## trigonal AuNiPdSn (space group No. 156)
PET-OMat-S (machine-learned potential) results
unit cell volume: 74.49 Å³
number of formula units Z: 1
volume per atom: 18.62 Å³

## monoclinic AlIn2N3 (space group No. 9)
DFT-LDA results
unit cell volume: 320.3 Å³
number of atoms in the cell: 24

## hexagonal AgMnP (space group No. 189)
MACE-MPA-0 (machine-learned potential) results
unit cell volume: 148.0 Å³
number of atoms in the cell: 9

## hexagonal BaZn2 (space group No. 191)
r2SCAN+SOC results
unit cell volume (3 atoms): 84.40 Å³

## monoclinic TlLaSiS4 (space group No. 4)
r2SCAN+rVV10 results
unit cell volume: 354.9 Å³
number of formula units Z: 2

## W6Mn6C (space group Fd-3m)
DFT (PBE) results
unit cell volume: 1325 Å³
number of formula units Z: 8

## rhombohedral RbClO3 (space group No. 160)
r2SCAN meta-GGA results
unit cell volume (hexagonal axes, Z = 3): 259.5 Å³
volume per atom: 17.30 Å³

## hexagonal AlB2N3 (space group No. 186)
DFT-LDA results
unit cell volume (12 atoms): 87.06 Å³
volume per atom: 7.255 Å³

## Co3S4 (space group Fd-3m)
PET-OMat-S (machine-learned potential) results
unit cell volume: 800.7 Å³
number of formula units Z: 8

## tetragonal SrVPb2 (space group No. 139)
DFT (PBEsol) results
unit cell volume: 447.1 Å³
number of formula units Z: 4
volume per atom: 27.94 Å³

## BiSeCl (space group R3m)
PET-OMAD-S+D3(BJ) (machine-learned potential) results
unit cell volume (hexagonal axes): 249.1 Å³
number of atoms in the cell: 9
volume per atom: 27.67 Å³

## orthorhombic SrMgSi (space group No. 62)
LAK results
unit cell volume (Z = 4): 303.6 Å³
volume per atom: 25.30 Å³

## tetragonal Al2AsP (space group No. 123)
DFT (PBEsol) results
unit cell volume: 68.11 Å³
number of atoms in the cell: 4
volume per atom: 17.03 Å³

## YFeSi (space group P4/nmm)
optB88-vdW results
unit cell volume: 105.5 Å³
number of atoms in the cell: 6

## hexagonal RuCu (space group No. 187)
PBEsol+SOC results
unit cell volume: 25.20 Å³
number of formula units Z: 1

## InGaAs2 (space group I-42d)
r2SCAN meta-GGA results
unit cell volume: 407.4 Å³
number of formula units Z: 4

## orthorhombic Pb2ZrSnO6 (space group No. 25)
PET-OMAD-S (machine-learned potential) results
unit cell volume (10 atoms): 140.6 Å³

## vacancy-ordered double perovskite Cs2PtI6
SevenNet-0 (machine-learned potential) results
unit cell volume (36 atoms): 1612 Å³

## orthorhombic MgTe (space group No. 36)
DFT (PBEsol) results
unit cell volume: 267.3 Å³
number of formula units Z: 4

## cubic ZrPdAgSn (space group No. 216)
r2SCAN meta-GGA results
unit cell volume: 298.6 Å³
number of atoms in the cell: 16

## cubic PdCu4Bi (space group No. 216)
DFT (PBEsol) results
unit cell volume (Z = 4): 340.7 Å³

## VTaC2 (space group P-6m2)
DFT (PBEsol) results
unit cell volume (Z = 1): 39.50 Å³
volume per atom: 9.875 Å³

## monoclinic Fe8Al2Si (space group No. 12)
r2SCAN meta-GGA results
unit cell volume (22 atoms): 263.6 Å³

## SnSTe (space group P21/m)
r2SCAN+rVV10 results
unit cell volume (Z = 2): 169.4 Å³

## triclinic C4H10O (space group No. 1)
HSE06+D3(BJ) results
unit cell volume: 232.6 Å³
number of atoms in the cell: 30

## tetragonal RaCeMn2O5 (space group No. 123)
r2SCAN+U results
unit cell volume: 126.0 Å³
number of formula units Z: 1
volume per atom: 14.00 Å³

## tetragonal AcCdAsO (space group No. 129)
DFT (PBEsol) results
unit cell volume (8 atoms): 170.5 Å³

## triclinic V2Se3 (space group No. 2)
DFT (PBEsol) results
remark: not the ground state
unit cell volume (Z = 4): 351.7 Å³
volume per atom: 17.59 Å³

## trigonal Cd2HgSeTe2 (space group No. 156)
r2SCAN meta-GGA results
unit cell volume: 199.0 Å³
number of atoms in the cell: 6
volume per atom: 33.17 Å³

## cubic KLaZr2O6 (space group No. 225)
r2SCAN meta-GGA results
unit cell volume: 566.9 Å³
number of atoms in the cell: 40
volume per atom: 14.17 Å³

## rhombohedral CuNiSn4 (space group No. 166)
r2SCAN meta-GGA results
unit cell volume (hexagonal axes): 378.8 Å³
number of atoms in the cell: 18

## orthorhombic ZnHgS2 (space group No. 31)
PBEsol+D3(BJ) results
unit cell volume: 168.8 Å³
number of formula units Z: 2
volume per atom: 21.10 Å³